{"formula": "BaPtSb (barium platinum antimonide)", "sg": "P-6m2", "xc": "MACE-MPA-0 (machine-learned potential)", "volume of the unit cell [Å³]": 91.83, "number of atoms in the cell": 3, "volume per atom [Å³]": 30.61}
{"formula": "BaAlGeF", "sg": "P4/nmm", "xc": "optB88-vdW", "volume of the unit cell (Z = 2) [Å³]": 178.1, "volume per atom [Å³]": 22.26}
{"formula": "TaGa3", "sg": "I4/mmm", "xc": "r2SCAN", "volume of the unit cell [Å³]": 125.2, "number of formula units Z": 2, "volume per atom [Å³]": 15.65}
{"formula": "intermetallic In3HfRh8", "sg": "P3m1", "xc": "PET-MAD-S 1.6 (machine-learned potential)", "volume of the unit cell [Å³]": 193.9, "number of atoms in the cell": 12}
{"formula": "intermetallic ScHgGaAl", "sg": "Pmmm", "xc": "SevenNet-l3i5 (machine-learned potential)", "volume of the unit cell [Å³]": 75.30, "number of atoms in the cell": 4, "volume per atom [Å³]": 18.82}
{"formula": "YInN2 (yttrium indium nitride)", "sg": "P3m1", "xc": "MACE-MPA-0 (machine-learned potential)", "volume of the unit cell (4 atoms) [Å³]": 69.07}
{"formula": "ordered Cd0.5Zn0.5S", "sg": "Pmc21", "xc": "Stillinger-Weber (force field)", "volume of the unit cell [Å³]": 177.4, "number of atoms in the cell": 8}
{"formula": "Li2Pt3Sb2", "sg": "R3m", "xc": "r2SCAN", "volume of the unit cell (hexagonal axes, 21 atoms) [Å³]": 363.5, "volume per atom [Å³]": 17.31}
{"formula": "Co4Ta2O9 (cobalt tantalum oxide)", "sg": "P-3c1", "xc": "r2SCAN+U", "volume of the unit cell [Å³]": 328.5, "number of formula units Z": 2}
{"formula": "La3CAs", "sg": "Pm-3m", "xc": "PET-MAD-S 1.6 (machine-learned potential)", "volume of the unit cell (5 atoms) [Å³]": 131.3}
{"formula": "Cs2Ga2O(BO3)2", "sg": "P-31c", "xc": "r2SCAN", "volume of the unit cell (Z = 2) [Å³]": 428.0}
{"formula": "ZrNbMoN5", "sg": "P21/c", "xc": "r2SCAN", "volume of the unit cell (Z = 8) [Å³]": 849.3}
{"formula": "SrAl2HfO6 (strontium aluminum hafnium oxide)", "sg": "R32", "xc": "SevenNet-l3i5 (machine-learned potential)", "volume of the unit cell (hexagonal axes) [Å³]": 310.6, "number of atoms in the cell": 30}
{"formula": "CdSb2PbO6", "sg": "R3", "xc": "r2SCAN+rVV10", "volume of the unit cell (hexagonal axes) [Å³]": 475.2, "number of formula units Z": 3}
{"formula": "MnSn15O32 (manganese tin oxide)", "sg": "Fmmm", "xc": "r2SCANh", "volume of the unit cell (192 atoms) [Å³]": 2262}
{"formula": "ordered MgSe0.5S0.5", "sg": "P4/mmm", "xc": "PBE", "volume of the unit cell [Å³]": 77.61, "number of atoms in the cell": 4}